Simulation summary

Na5Pr4Si4O16F [I-4], Si vacancy; r²SCAN with HSE06 band edges; ZPL (h⁺ capture at q = -4) 3.20 eV; lattice reorganization energy λ (h⁺ capture, initial q = -4) 1.15 eV; mean phonon energy Eph for capture of a hole by the -4 charge state 36 meV; lower limit of the Huang-Rhys parameter for hole capture at q = -4 32.1; classical nonradiative hole-trapping barrier (defect charge -4 before capture) 0.92 eV; emission peak energy for radiative hole capture in charge state -4 2.05 eV
hexagonal InGaO3 [P6_3/mmc], gallium vacancy (V(Ga)); r²SCAN with HSE06 band edges; ZPL (h⁺ capture at q = -1) 1.64 eV; lattice reorganization energy λ (h⁺ capture, initial q = -1) 0.90 eV; mean phonon energy Eph for capture of a hole by the -1 charge state 19 meV; lower limit of the Huang-Rhys parameter for hole capture at q = -1 47.2; classical nonradiative hole-trapping barrier (defect charge -1 before capture) 0.15 eV; emission peak energy for radiative hole capture in charge state -1 0.74 eV